DFT results

We ran r2SCAN+rVV10 on GdIn11Ge6Te35Se (#1) and found that its conventional cell volume is 2013 Å³, its number of atoms in the cell is 54 and its volume per atom is 37.28 Å³.
We ran GGA-PBEsol on ZrPd3 (#221) and found that its unit cell volume (Z = 1) is 62.53 Å³.
When BiAlSeCl4 (I-4) is calculated with r2SCAN+rVV10, the cell volume V is 1587 Å³ and the number of formula units Z is 8.
When phosphorus nitride imide (#24) is calculated with HSE, the cell volume V is 158.7 Å³ and the number of formula units Z is 4.
When BaPtBiAs (#63) is calculated with r2SCAN+rVV10, the cell volume V (16 atoms) is 424.0 Å³ and the volume per atom is 26.50 Å³.
When W6PtRh (#123) is calculated with r²SCAN, the cell volume V is 124.3 Å³ and the number of atoms in the cell is 8.
We ran WC on CdBr3 (#5) and found that its unit cell volume is 562.1 Å³ and its number of formula units Z is 4.
When InGaSSe (P3m1) is calculated with PET-OMat-S+D3(BJ) (machine-learned potential), the conventional cell volume is 100.4 Å³ and the number of formula units Z is 1.
We ran PET-OMAD-S (machine-learned potential) on K2CuSb (#63) and found that its conventional cell volume is 501.3 Å³ and its number of atoms in the cell is 16.
We ran r²SCAN on Pd6Cu5Ge (#65) and found that its unit cell volume (24 atoms) is 321.1 Å³.
We ran r2SCAN+rVV10 on sodium nickel dioxide (#14) and found that its cell volume V (8 atoms) is 77.22 Å³.
When NaLaRu2O6 (#121) is calculated with GGA-PBE, the unit cell volume is 239.1 Å³ and the number of formula units Z is 2.
When Hf3ZrN (#8) is calculated with r²SCAN, the cell volume (20 atoms) is 376.4 Å³.
We ran r2SCAN+rVV10 on Rb3NaCu2P2 (#6) and found that its volume of the unit cell (8 atoms) is 213.4 Å³.
When B1 lead monosulfide is calculated with r2SCAN+rVV10, the volume of the unit cell (Z = 4) is 210.3 Å³.
We ran PBEsol+SOC on half-Heusler ZrRhBi and found that its unit cell volume is 257.9 Å³ and its number of formula units Z is 4.